Simulation summary

DFT-PBEsol gives VMnGaC in P-6m2 a cell volume (8 atoms) of 89.38 Å³.

HISS gives TaWCoRu₅ in Immm a cell volume (16 atoms) of 216.5 Å³ and a volume per atom of 13.53 Å³.

DFT-PBEsol predicts that PtAg3 in Pm-3m has a cell volume (Z = 1) of 64.41 Å³.

r2SCAN+rVV10 predicts that PdPtSeBr₂ in Imm2 has a cell volume of 243.3 Å³ and a number of atoms in the cell of 10.

DFT-PBE predicts that lead(II) oxide (PbO) in R-3 has a cell volume (hexagonal axes) of 947.5 Å³ and a number of formula units Z of 18.

DFT-r2SCAN predicts that Sc₅Pt₆Al in Immm has a cell volume (Z = 2) of 411.6 Å³.

DFT-r2SCAN predicts that Li2YAu4 in I4/mmm has a cell volume of 255.2 Å³ and a number of formula units Z of 2.

DFT-PBEsol gives aluminum niobate (AlNbO₄) in P2₁/c a cell volume (12 atoms) of 112.6 Å³ and a volume per atom of 9.387 Å³.

DFT-PBEsol predicts that CdPt₂Ga in Fmmm has a cell volume of 250.0 Å³ and a number of formula units Z of 4.

DFT-PBEsol gives LaAuAl in Imm2 a cell volume of 272.9 Å³ and a number of atoms in the cell of 12.

DFT-PBEsol predicts that AuAgBi₄ in P4/mmm has a cell volume (6 atoms) of 168.8 Å³.

DFT (LDA) predicts that C2N2Se3 in Pnma has a cell volume of 533.6 Å³ and a number of formula units Z of 4.

r2SCAN+rVV10 predicts that Tl₂Cd₃Te₄ in I-42d has a cell volume of 1169 Å³ and a number of atoms in the cell of 36.

DFT-PBEsol predicts that gamma-TiAl in P4/mmm has a cell volume (Z = 1) of 31.56 Å³.

RPBE gives strontium orthoplumbate (Sr₂PbO₄) in Pbam a cell volume of 238.1 Å³ and a number of atoms in the cell of 14.

BLYP gives RbPb2Cl5 in P21/c a cell volume (Z = 4) of 1200 Å³.

rev-vdW-DF2 gives GaBN2 in P-6m2 a cell volume of 50.99 Å³ and a number of formula units Z of 1.

MACE-MPA-0 (machine-learned potential) gives SnZnO₂ in R-3m a cell volume (hexagonal axes) of 158.9 Å³ and a number of formula units Z of 3.

SevenNet-l3i5 (machine-learned potential) predicts that Fe3NiSi4 in R3 has a cell volume (hexagonal axes, 24 atoms) of 266.2 Å³.

PET-OMat-S (machine-learned potential) gives Cs₂Sr₂PAs in P4mm a cell volume of 246.3 Å³ and a number of atoms in the cell of 6.

TM predicts that SrHfNb2O8 in P-3m1 has a cell volume (Z = 1) of 201.6 Å³.

GFN1-xTB (tight binding) predicts that Al₃InP₄ in P-43m has a cell volume (8 atoms) of 181.1 Å³.

DFT-PBEsol gives Nb₅VAs₂ in P-4m2 a cell volume of 127.0 Å³, a number of formula units Z of 1 and a volume per atom of 15.87 Å³.

DFT-PBEsol gives Lu₃Ni₂O₆ in I4/mmm a cell volume of 246.3 Å³, a number of formula units Z of 2 and a volume per atom of 11.20 Å³.